First-principles data

Crystal; Symmetry; System; Functional; Remark; Result
amorphous Hf56Ba44 oxide; -; -; r²SCAN with HSE06's shift; a learned potential made the glass; "calculated optical band gap E_g from the Tauc plot 5.212 eV; index of refraction (n) for 633 nm light 1.929"
BaTiO3/CaTiO3 heterojunction, coherently strained to (001)-oriented AgTa0.25Nb0.75O3; -; -; a dielectric-dependent hybrid with spin–orbit coupling; -; "valence band offset of the first layer with respect to the second layer 0.190 eV; calculated bandgap of the first layer 3.197 eV; calculated bandgap of the second layer 3.791 eV"
Hg2Zn2SeTe3; P-4m2; -; DFT (r2SCAN); doubtful: the gap is so narrow that the bands may be inverted; electron band mass 0.03 m₀
MAX-phase Ti2GaC; -; -; DFT (r2SCAN); -; "crystal density 5.41 g/cc; decomposition energy ΔE_d (compound minus competing phases) -18 meV atom⁻¹; cohesive energy of the solid 5.80 eV/atom; electronic density of states at the Fermi level N(E_F) 0.31 per eV per atom"
Sr2Ag3AuAl4; P-4m2; -; DFT (r2SCAN); metallic, and in good metals electrons carry most of the heat; "Pugh ratio (K/G) 2.59; compressional wave velocity 4.05 km s⁻¹; transverse wave speed c_T 2.05 km s⁻¹; mean acoustic wave velocity 2.30 km s⁻¹; θ_D 245 K; theoretical minimum κ_L 0.58 W/m-K"
Gd2GeO5; C2/c; -; DFT (r2SCAN); -; atomic volume 14.6 Å³ per atom
V2RhPt5; Amm2; -; DFT (r2SCAN); -; electric field gradient V_zz at Rh 3.53 ×10²¹ V/m²
BeO; F-43m; point defect Na_i; the study of a defect (r²SCAN, against HSE06's band edges); -; "E_form (mid-gap Fermi level, growth conditions favoring the defect) 7.02 eV; mid-gap formation enthalpy ΔH_f of the Na interstitial (Δμ_Na = 0 relative to the element) 7.02 eV"
Zn4In4GaGe3; P1; -; hybrid DFT (HSE06); -; ΔE_f 0.13 eV/atom
Ru2HfSi; Fm-3m; hole carriers; HSE06 with spin–orbit coupling; -; "Seebeck coefficient at 900 K and a carrier concentration of 1e+18 cm⁻³ 356 uV/K; Seebeck coefficient at 900 K and a carrier concentration of 1e+19 cm⁻³ 314 uV/K; Seebeck coefficient at 900 K and a carrier concentration of 1e+20 cm⁻³ 147 uV/K"
Sr2CuOsO6; I4/m; -; r²SCAN+U; -; "CIELAB lightness L* 56; a* coordinate in CIELAB color space -2; b* coordinate in CIELAB colour space -2; C*_ab 3"
Cd4HgZnS6; P3m1; -; MACE-MPA-0 (machine-learned potential); -; ΔE_f -0.57 eV/atom
ZrMoSi2C4; P3m1; P3m1 order with 20% unlike pairs; mBEEF; doubtful: the average over energy may be far from the value at the Fermi level itself, and can even change the other way; D(E) averaged from about 0.4 eV below to about 0.4 eV above E_F 0.314 states/eV per atom
NbIrPb; F-43m; -; DFT (r2SCAN); -; bulk modulus 173 GPa
Li2MgBr4; Cmmm; Mn on Mg's site; hybrid DFT (HSE06); -; "double donor level (+2/+1) above E_v 0.10 eV; double donor level (+2/+1) below E_c 5.71 eV; donor level (+1/0) above E_v 0.73 eV; donor level (+1/0) below E_c 5.07 eV"
Nb2MoNi; Fm-3m; -; PET-OMat-S (machine-learned potential); -; atomic volume 15.9 Å³ per atom
CdZnTe2; Cm; point defect H_i, in the growth that favours it most; r²SCAN+rVV10 with HSE06 band edges; -; E_form (E_F at midgap) 2.00 eV
HfW3; P4/mmm; on the lattice of HfNb3; optB88-vdW; -; "D(E) averaged from about 0.2 eV below to about 0.2 eV above E_F 0.987 states/eV per atom; ⟨v_F⟩ 4.894 10⁵ m/s"
Co4Zn; I4/m; -; DFT (r2SCAN); -; ΔE_f 0.04 eV/atom
MnSc2TeO8; Cmmm; -; r²SCAN+U; -; electron band mass 1.50 m₀
CmHCl2; R3m; at 300 K; r²SCAN+rVV10; -; "median velocity of phonons carrying heat along the best-conducting direction 2.0 km s⁻¹; median lifetime of phonons carrying heat along the best-conducting direction 15 ps"
Ac2CoMnO6; Fm-3m; -; r²SCAN+U; -; "ΔE_hull 0.0 meV atom⁻¹; crystal density 9.00 g/cc; formation energy per atom including spin-orbit coupling -2.842 eV/atom"
Ba3InSe4Br; I4/mcm; -; r²SCAN+rVV10 and r²SCAN; -; average LO phonon energy 17 meV
Cs3Ag2CaCl9; P-3m1; -; r²SCAN+rVV10; -; "average Bader volume of Cs 36.3 Å3; average Bader volume of Ag 15.8 Å3; average Bader volume of Ca 12.6 Å3; average Bader volume of Cl 29.7 Å3"